Calculated properties

Compound & Symmetry & Method & Bulk modulus [GPa] \\
\hline
Ti2CrCoPt2Al2 & P-4m2 & r²SCAN & 188 \\
NpH$_3$CPO$_5$ & P$\bar{1}$ & r²SCAN+rVV10 & 27 \\
AgPd$_5$Se$_8$ & F$\bar{4}$3m & r²SCAN & 86 \\
Cu$_2$AlTe$_2$I & I$\bar{4}$m2 & r²SCAN & 51 \\
TaBSe3 & P3m1 & r²SCAN+rVV10 & 60 \\
ScMn$_2$SiC & Cmcm & r²SCAN & 156 \\
Lu$_2$Se & P6$_3$/mmc & r²SCAN & 66 \\
TaNbPo$_6$ & Amm2 & r²SCAN+rVV10 & 41 \\